{"formula": "RbCoAsO4", "sg": "R-3", "xc": "r2SCAN+U shifted to the HSE06 gap", "refractive index in the long-wavelength limit": 1.72, "ε∞": 2.95, "589 nm refractive index": 1.74, "birefringence in the long-wavelength limit": 0.019, "double refraction for 589 nm light": 0.022, "constringence": 39}
{"formula": "Rb3Ti3P7S25", "sg": "P6_3", "xc": "r2SCAN+rVV10 shifted to the HSE06 gap", "refractive index in the long-wavelength limit": 2.29, "ε∞": 5.24, "589 nm refractive index": 2.51, "birefringence in the long-wavelength limit": 0.051, "double refraction for 589 nm light": 0.040, "photon energy at which the direct absorption coefficient reaches 1 μm⁻¹ [eV]": 2.35}
{"formula": "BiRuO4 (bismuth ruthenium oxide)", "sg": "P2_1/c", "xc": "r2SCAN shifted to the HSE06 gap", "refractive index in the long-wavelength limit": 3.46, "ε∞": 12.0, "589 nm refractive index": 3.68, "birefringence in the long-wavelength limit": 0.413, "double refraction for 589 nm light": 0.723, "photon energy at which the direct absorption coefficient reaches 1 μm⁻¹ [eV]": 1.45}
{"formula": "MnSO4", "sg": "C2/c", "xc": "r2SCAN+U shifted to the HSE06 gap", "refractive index in the long-wavelength limit": 1.63, "ε∞": 2.65, "589 nm refractive index": 1.64, "birefringence in the long-wavelength limit": 0.062, "double refraction for 589 nm light": 0.065, "constringence": 64}
{"formula": "KNa2InCl4", "sg": "P2/m", "xc": "r2SCAN+rVV10 shifted to the HSE06 gap", "refractive index in the long-wavelength limit": 1.79, "ε∞": 3.21, "589 nm refractive index": 1.85, "birefringence in the long-wavelength limit": 0.015, "double refraction for 589 nm light": 0.010, "constringence": 19}
{"formula": "C30H34O8", "sg": "C2", "xc": "r2SCAN+rVV10 shifted to the HSE06 gap", "refractive index in the long-wavelength limit": 1.67, "ε∞": 2.80, "589 nm refractive index": 1.70, "birefringence in the long-wavelength limit": 0.147, "double refraction for 589 nm light": 0.164, "constringence": 38}
{"formula": "K2CaTa2O7 (potassium calcium tantalum oxide)", "sg": "I4/mmm", "xc": "r2SCAN shifted to the HSE06 gap", "refractive index in the long-wavelength limit": 1.93, "ε∞": 3.72, "589 nm refractive index": 1.97, "birefringence in the long-wavelength limit": 0.056, "double refraction for 589 nm light": 0.057, "constringence": 33}
{"formula": "CaNbO2N", "sg": "P21/c", "xc": "r2SCAN shifted to the HSE06 gap", "refractive index in the long-wavelength limit": 2.72, "ε∞": 7.40, "589 nm refractive index": 3.12, "birefringence in the long-wavelength limit": 0.502, "double refraction for 589 nm light": 0.848, "photon energy at which the direct absorption coefficient reaches 1 μm⁻¹ [eV]": 1.90}